Computed values

compound	symmetry	system	method	remark	result
Zr3Mo	Imm2	-	DFT (r2SCAN)	-	unscreened plasma energy of the conduction electrons 4.45 eV; lowest principal unscreened plasma frequency 3.49 eV; lowest-energy plasmon 10.19 eV; opaque-surface solar absorptance α_sol 38 %; fraction of daylight transmitted by a 10-nm-thick film 21 %; hyperbolic bandwidth 0.00 eV
qtz-C8H4F6N4Zn	-	-	r²SCAN+rVV10	-	elastic shear modulus 4.5 GPa; Young's modulus (Y) 12.6 GPa; Poisson's ratio 0.39; calculated density 2.11 g/cm³; B 12.6 GPa; A^U 3.7
vertical titanium nitride bromide/In2Se3-tet heterostructure of monolayers	-	-	r²SCAN+rVV10 with HSE06 band edges	unreliable, as it has next to no gap	conduction band offset E_c(TiNBr) − E_c(In2Se3-tet) -1.06 eV
KLi2Sb3S6	C2/m	-	DFT (r2SCAN)	-	closest Li–S contact distance 2.44 angstrom; closest Sb–S contact distance 2.44 angstrom; closest K–S contact distance 3.12 angstrom
Cd2UTcO8	Cmmm	-	DFT (r2SCAN)	-	electron effective mass along c 4.3 mₑ; electron effective mass along the a axis 6.2 mₑ; m_e* along b 9.7 mₑ
Ag2SiTe2Se	Cmc21	start: HSE06	G₀W₀@HSE06	-	smallest direct quasiparticle gap from G0W0 on top of HSE06 1.72 eV; excess of the smallest direct quasiparticle bandgap over the fundamental one in one-shot GW from HSE06 0.34 eV
beryllium oxide (0001)A/NaRhO2(0001) interface	-	-	r²SCAN+rVV10 with HSE06 band edges	-	valence band offset E_v(BeO) − E_v(NaRhO2) -3.49 eV; conduction band offset E_c(BeO) − E_c(NaRhO2) 2.86 eV
Sn3Se4	R-3m	-	r²SCAN+rVV10	without scattering by electrons; metallic, and in good metals electrons carry most of the heat; the lattice part leaves out scattering by electrons, so may be too high	aa component of the lattice thermal conductivity tensor at 300 K (BTE with r2SCAN force constants) 2.42 W/m-K; lattice thermal conductivity along the b axis at 300 K (BTE, r2SCAN) 2.42 W/m-K; c-axis phonon thermal conductivity κ_ph at T = 300 K (Boltzmann transport equation, r²SCAN meta-GGA) 0.41 W/m-K; largest principal value of the r2SCAN BTE lattice thermal conductivity tensor at 300 K 2.42 W/m-K
Ga4SnSb2Te	I-42m	-	r²SCAN with spin–orbit coupling	The undoped crystal's own electrons and holes change the coefficient by 10 μV/K or more up to 10¹⁸ per cm³ at 600 K and up to 10¹⁹ at 900 K, and the second set's often at heavier doping and lower temperature too. Those values, of which some even have their sign reversed, hang on the gap, and on giving electrons and holes the same relaxation time. r2SCAN usually makes a gap too narrow. HSE06 gives these bands a gap of 0.63 eV	intrinsic Seebeck coefficient at 300 K with DOS scattering -398 μV/K; intrinsic Seebeck coefficient at 600 K with DOS scattering -199 μV/K; intrinsic Seebeck coefficient at 900 K with DOS scattering -146 μV/K
In2SiS2Se	P-1	-	SCAN	-	calculated energy gap 1.56 eV
Ge2PtS2Te	P3m1	-	rev-vdW-DF2	-	frequency of the lowest Γ-point optical mode (negative values denote imaginary frequencies) -51.67 cm^-1
TaPd2Pt8	C2/m	-	DFT (r2SCAN)	-	reflectivity at 450 nm 61 %; reflectivity at 550 nm 67 %; reflectivity at 633 nm 71 %; reflectivity at 650 nm 72 %